DFT results

Calculations on FeCo₂B₄ (Immm, #71) with PBEsol+DMFT yield an electronic heat capacity coefficient γ of 20.783 mJ/(mol K²).
Calculations on VAs₂ (I4/mmm, #139) with PBEsol+DMFT yield an electronic heat capacity coefficient γ of 6.054 mJ/(mol K²).
With PBEsol+DMFT, we obtain for TiTaNb₂N₄ (P4mm, #99) (remark: doubtful: differences from other cells or methods may come from unequal k-meshes, smearings or other settings) an electronic heat capacity coefficient γ of 9.144 mJ/(mol K²).
Calculations on LaFeCN (P4/nmm, #129) (at 10 GPa) with PBEsol+DMFT yield an electronic heat capacity coefficient γ of 4.368 mJ/(mol K²).
Calculations on LaMn₂SiN (Cmcm, #63) with PBEsol+DMFT (remark: not the ground state) yield an electronic heat capacity coefficient γ of 49.435 mJ/(mol K²).
Calculations on TaNi₄ (I4/m, #87) with PBEsol+DMFT yield an electronic heat capacity coefficient γ of 20.810 mJ/(mol K²).
With PBEsol+DMFT, we obtain for YNi₂Al₂ (100) (I4/mmm, #139) (3.9 Å film) an electronic heat capacity coefficient γ of 13.390 mJ/(mol K²).
Calculations on TaRhNi₂ (P4/mmm, #123) with PBEsol+DMFT yield an electronic heat capacity coefficient γ of 1.976 mJ/(mol K²).
Calculations on Ni₂Pt (P3̄m1, #164) with PBEsol+DMFT yield an electronic heat capacity coefficient γ of 42.51 mJ/(mol K²).
With PBEsol+DMFT, we obtain for Cr₃N₂ (R3̄m, #166) (-0.8% uniaxial strain along [1-100]) an electronic heat capacity coefficient γ of 13.095 mJ/(mol K²).
Calculations on MnCo₇ (Fm3̄m, #225) (at 6 GPa) with PBEsol+DMFT yield an electronic heat capacity coefficient γ of 86.56 mJ/(mol K²).
Calculations on ScNbSn (P4/nmm, #129) (on the lattice of ScNbGe) with PBEsol+DMFT yield an electronic heat capacity coefficient γ of 8.565 mJ/(mol K²).
With PBEsol+DMFT, we obtain for VGaCo₂ (P4/mmm, #123) an electronic heat capacity coefficient γ of 29.080 mJ/(mol K²).
Calculations on V₂TiReS₈ (Amm2, #38) with PBEsol+DMFT yield an electronic heat capacity coefficient γ of 7.00 mJ/(mol K²).
With PBEsol+DMFT, we obtain for O3-LiMoO₂ an electronic heat capacity coefficient γ of 2.536 mJ/(mol K²).
With PBEsol+DMFT, we obtain for TaMoAs₂ (Imm2, #44) an electronic heat capacity coefficient γ of 3.564 mJ/(mol K²).